DFT results

[r²SCAN] In2AlGaS4 in C2, C2 order with 100% unlike pairs: volume = 24.7 Å³ per atom